* CaHfN2 in #129: HSE06 volume of the conventional unit cell (Z = 2) 125.8 Å³
* dizirconium carbide in #164: r2SCAN volume of the conventional unit cell (Z = 1) 52.23 Å³, volume per atom 17.41 Å³
* MgHg10TcTe4S8 in P1: r2SCAN+rVV10 volume of the conventional unit cell 669.4 Å³, number of atoms in the cell 24
* Ti4NbW3Cu4 in #2: PBEsol volume of the conventional unit cell (Z = 2) 347.8 Å³, volume per atom 14.49 Å³
* CsNi4S4 in #166: PBE volume of the conventional unit cell (hexagonal axes) 1177 Å³, number of formula units Z 6, volume per atom 21.80 Å³
* gallium antimonide in #123: PBEsol volume of the conventional unit cell (Z = 1) 45.94 Å³
* Mg2Sc6N in #225: optB88-vdW volume of the conventional unit cell (36 atoms) 751.7 Å³
* Cu2MgTiS2Se2 in Fmm2: PET-OMat-S+D3(BJ) (machine-learned potential) volume of the conventional unit cell (Z = 4) 659.9 Å³
* Mn2Nb5 in #166: r2SCAN volume of the conventional unit cell (hexagonal axes, 21 atoms) 331.5 Å³, volume per atom 15.79 Å³
* NbCo6Al5 in #65: HISS (remark: doubtful) volume of the conventional unit cell 313.1 Å³, number of atoms in the cell 24
* ZnHg2Cu3 in P-3m1: r2SCAN volume of the conventional unit cell 89.97 Å³, number of formula units Z 1
* strontium nitride chloride in #166: PBEsol volume of the conventional unit cell (hexagonal axes) 269.4 Å³, number of formula units Z 3, volume per atom 22.45 Å³
* Fe3CoNi2 in #156: EAM (force field) volume of the conventional unit cell 67.87 Å³, number of formula units Z 1, volume per atom 11.31 Å³
* CrPd3Rh5 in #44: SevenNet-l3i5 (machine-learned potential) volume of the conventional unit cell 260.8 Å³, number of formula units Z 2, volume per atom 14.49 Å³
* Pb3SnO in #221: MACE-MPA-0 (machine-learned potential) volume of the conventional unit cell (5 atoms) 130.4 Å³, volume per atom 26.09 Å³
* CsAg(NO3)2 in C2/m: r2SCAN+rVV10 volume of the conventional unit cell 596.8 Å³, number of atoms in the cell 40, volume per atom 14.92 Å³
* Y2Ag5Si2 in P4/mmm: r2SCAN volume of the conventional unit cell (9 atoms) 174.5 Å³, volume per atom 19.39 Å³
* Sc5Se6 in #12: r2SCAN volume of the conventional unit cell 479.6 Å³, number of formula units Z 2
* YAgSe2 in P212121: HSE06 volume of the conventional unit cell (16 atoms) 400.7 Å³
* strontium tellurite in #11: PBEsol volume of the conventional unit cell 161.7 Å³, number of formula units Z 2, volume per atom 16.17 Å³
* MgCd3STe3 in #156: LDA volume of the conventional unit cell 246.5 Å³, number of formula units Z 1, volume per atom 30.82 Å³
* W2NiCuAl4 in #47: r2SCAN volume of the conventional unit cell 110.3 Å³, number of formula units Z 1, volume per atom 13.78 Å³
* NaHf3O6 in Cm: PBEsol volume of the conventional unit cell (20 atoms) 245.9 Å³
* HfPtSSe3 in #6: MACE-MPA-0+D3(BJ) (machine-learned potential) volume of the conventional unit cell (6 atoms) 130.2 Å³